When Na6MnSe4 (P63mc) is calculated with r2SCAN+rVV10 and HSE06, the largest longitudinal component of the piezoelectric stress tensor in any direction is 0.37 C/m², the maximum longitudinal piezoelectric strain constant is 13.6 pC/N, the maximum shear piezoelectric coefficient d is 16.6 pC/N, the absolute hydrostatic piezoelectric constant dh is 3.1 pC/N, the maximum g33 over all directions is 168 mV m/N and the max. thickness-mode k² is 4.2 %.
We ran r²SCAN on Sr2Ti6O11N2 (Cm) and found that its largest longitudinal component of the piezoelectric stress tensor in any direction is 1.26 C/m², its maximum longitudinal piezoelectric strain constant is 9.9 pC/N, its maximum shear piezoelectric coefficient d is 12.8 pC/N, its absolute hydrostatic piezoelectric constant dh is 5.6 pC/N, its maximum g33 over all directions is 26.6 mV m/N and its max. thickness-mode k² is 2.5 %.
We ran r²SCAN on CaLaGa3S7 (P21) and found that its largest longitudinal component of the piezoelectric stress tensor in any direction is 0.49 C/m², its absolute hydrostatic piezoelectric constant dh is 1.1 pC/N, its maximum g33 over all directions is 134 mV m/N, its max. thickness-mode k² is 2.7 % and its maximum e31,f is 0.81 C/m².
We ran r2SCAN+rVV10 and r2SCAN on TeSe2 (C2) and found that its largest longitudinal component of the piezoelectric stress tensor in any direction is 1.63 C/m², its maximum longitudinal piezoelectric strain constant is 101 pC/N, its maximum shear piezoelectric coefficient d is 154 pC/N, its absolute hydrostatic piezoelectric constant dh is 28.3 pC/N, its maximum g33 over all directions is 286 mV m/N and its max. thickness-mode k² is 36.3 %.